Q: What does r2SCAN meta-GGA give for CaMn$_3$N$_3$ (P2$_1$/m)?
A: The elastic constant C$_{44}$ is 84.2 GPa, the elastic constant C$_{55}$ is 82.9 GPa, the elastic constant C$_{66}$ is 73.4 GPa, the elastic constant C$_{15}$ is -18.6 GPa, the elastic constant C$_{25}$ is 4.1 GPa and the elastic constant C$_{35}$ is 12.2 GPa.

Task: estimate the r2SCAN meta-GGA result for FePSe (P21/c).
Answer: elastic constant C$_{44}$ 120 GPa, elastic constant C$_{55}$ 109 GPa, elastic constant C$_{66}$ 135 GPa, elastic constant C$_{15}$ -0.4 GPa, elastic constant C$_{25}$ -11.7 GPa and elastic constant C$_{35}$ -33.6 GPa

Task: estimate the r2SCAN meta-GGA result for KNb$_4$O$_5$F (P4/mmm).
Answer: elastic constant C$_{11}$ 457 GPa, elastic constant C$_{12}$ 80.6 GPa, elastic constant C$_{13}$ 63.2 GPa, elastic constant C$_{33}$ 216 GPa, elastic constant C$_{44}$ 57.8 GPa and elastic constant C$_{66}$ 113 GPa

Q: What does r2SCAN meta-GGA give for CuNi3S8 (R-3)?
A: The elastic constant C$_{15}$ is 1.5 GPa.

Q: What does r2SCAN meta-GGA give for Ba4Ir2Ga3 (C2/m)?
A: The elastic constant C$_{46}$ is -10.8 GPa.

Task: estimate the r2SCAN meta-GGA result for MgNiRuSn (F$\bar{4}$3m).
Answer: elastic constant C$_{11}$ 198 GPa, elastic constant C$_{12}$ 130 GPa and elastic constant C$_{44}$ 95.3 GPa

Q: What does r2SCAN meta-GGA give for AgTaF$_6$ (P4$_2$/mcm)?
A: The elastic constant C$_{11}$ is 54.7 GPa, the elastic constant C$_{12}$ is 37.8 GPa, the elastic constant C$_{13}$ is 32.3 GPa, the elastic constant C$_{33}$ is 52.0 GPa, the elastic constant C$_{44}$ is 1.0 GPa and the elastic constant C$_{66}$ is 8.5 GPa.

Q: What does r2SCAN meta-GGA give for La$_2$PdZn$_3$Al$_4$ (P$\bar{4}$m2)?
A: The elastic constant C$_{11}$ is 145 GPa, the elastic constant C$_{12}$ is 35.0 GPa, the elastic constant C$_{13}$ is 65.9 GPa, the elastic constant C$_{33}$ is 124 GPa, the elastic constant C$_{44}$ is 52.4 GPa and the elastic constant C$_{66}$ is 44.3 GPa.

Task: estimate the r2SCAN meta-GGA result for Sc$_4$C$_7$ (P2$_1$/c).
Answer: elastic constant C$_{46}$ 8.8 GPa

Q: What does r2SCAN meta-GGA give for BaMgPt (P4/nmm)?
A: The elastic constant C$_{11}$ is 72.3 GPa, the elastic constant C$_{12}$ is 23.4 GPa, the elastic constant C$_{13}$ is 27.2 GPa, the elastic constant C$_{33}$ is 29.3 GPa, the elastic constant C$_{44}$ is 20.1 GPa and the elastic constant C$_{66}$ is 21.0 GPa.

Task: estimate the r²SCAN+rVV10 result for C$_{14}$H$_{10}$Cl$_4$Fe$_2$N$_8$ (P2$_1$/c).
Answer: elastic constant C$_{46}$ 2.0 GPa

Q: What does r2SCAN meta-GGA give for MnFe$_5$Al$_6$ (Cmmm)?
A: The elastic constant C$_{44}$ is 104 GPa, the elastic constant C$_{55}$ is 104 GPa and the elastic constant C$_{66}$ is 163 GPa.

Task: estimate the r2SCAN meta-GGA result for CaNb2O3(PO4)2 (C2/c).
Answer: elastic constant C$_{11}$ 265 GPa, elastic constant C$_{12}$ 55.0 GPa, elastic constant C$_{13}$ 65.3 GPa, elastic constant C$_{22}$ 140 GPa, elastic constant C$_{23}$ 44.8 GPa and elastic constant C$_{33}$ 162 GPa

Task: estimate the r2SCAN meta-GGA result for AgHg$_2$GaS$_4$ (I$\bar{4}$2m).
Answer: elastic constant C$_{11}$ 77.5 GPa, elastic constant C$_{12}$ 56.7 GPa, elastic constant C$_{13}$ 55.8 GPa, elastic constant C$_{33}$ 72.4 GPa, elastic constant C$_{44}$ 23.0 GPa and elastic constant C$_{66}$ 26.5 GPa

Q: What does r2SCAN meta-GGA give for Ag$_2$C$_2$O$_5$ (P1)?
A: The elastic constant C$_{11}$ is 63.6 GPa, the elastic constant C$_{12}$ is 62.2 GPa, the elastic constant C$_{13}$ is 48.7 GPa, the elastic constant C$_{22}$ is 98.2 GPa, the elastic constant C$_{23}$ is 45.8 GPa and the elastic constant C$_{33}$ is 60.3 GPa.

Q: What does r²SCAN+U give for Ca$_2$V(PO$_4$)(P$_2$O$_7$) (P2$_1$/c)?
A: The elastic constant C$_{11}$ is 207 GPa, the elastic constant C$_{12}$ is 47.8 GPa, the elastic constant C$_{13}$ is 58.1 GPa, the elastic constant C$_{22}$ is 117 GPa, the elastic constant C$_{23}$ is 45.8 GPa and the elastic constant C$_{33}$ is 180 GPa.

Task: estimate the r2SCAN meta-GGA result for Cu$_2$AgSn$_4$ (R$\bar{3}$m).
Answer: elastic constant C$_{11}$ 108 GPa, elastic constant C$_{12}$ 63.6 GPa, elastic constant C$_{13}$ 53.5 GPa, elastic constant C$_{33}$ 113 GPa, elastic constant C$_{44}$ 29.5 GPa and elastic constant C$_{14}$ -7.5 GPa

Q: What does r²SCAN+rVV10 give for In$_3$SbTe$_2$ (P$\bar{3}$m1)?
A: The elastic constant C$_{11}$ is 88.1 GPa, the elastic constant C$_{12}$ is 34.5 GPa, the elastic constant C$_{13}$ is 39.9 GPa, the elastic constant C$_{33}$ is 82.2 GPa, the elastic constant C$_{44}$ is 32.0 GPa and the elastic constant C$_{14}$ is 7.0 GPa.

Task: estimate the r²SCAN+rVV10 result for ordered CaTe$_{0.75}$Se$_{0.25}$ (Cmmm).
Answer: elastic constant C$_{44}$ 22.8 GPa, elastic constant C$_{55}$ 42.8 GPa and elastic constant C$_{66}$ 22.6 GPa

Q: What does r2SCAN meta-GGA give for InAlMoO6 (P42nm)?
A: The elastic constant C$_{11}$ is 282 GPa, the elastic constant C$_{12}$ is 185 GPa, the elastic constant C$_{13}$ is 138 GPa, the elastic constant C$_{33}$ is 422 GPa, the elastic constant C$_{44}$ is 84.8 GPa and the elastic constant C$_{66}$ is 188 GPa.

Task: estimate the r2SCAN meta-GGA result for HfV$_3$B$_4$ (Pmm2).
Answer: elastic constant C$_{44}$ 204 GPa, elastic constant C$_{55}$ 201 GPa and elastic constant C$_{66}$ 250 GPa

Q: What does r²SCAN+rVV10 give for (ClO₂)RuF₆ (P2/c)?
A: The elastic constant C$_{11}$ is 58.8 GPa, the elastic constant C$_{12}$ is 10.2 GPa, the elastic constant C$_{13}$ is 6.5 GPa, the elastic constant C$_{22}$ is 38.8 GPa, the elastic constant C$_{23}$ is 12.3 GPa and the elastic constant C$_{33}$ is 25.1 GPa.

Task: estimate the r²SCAN+rVV10 result for C$_{15}$H$_{14}$O$_2$ (P$\bar{1}$).
Answer: elastic constant C$_{11}$ 22.1 GPa, elastic constant C$_{12}$ 5.9 GPa, elastic constant C$_{13}$ 7.2 GPa, elastic constant C$_{22}$ 19.1 GPa, elastic constant C$_{23}$ 5.4 GPa and elastic constant C$_{33}$ 29.3 GPa

Q: What does r2SCAN meta-GGA give for WFe$_4$Pd (F$\bar{4}$3m)?
A: The elastic constant C$_{11}$ is 276 GPa, the elastic constant C$_{12}$ is 141 GPa and the elastic constant C$_{44}$ is 127 GPa.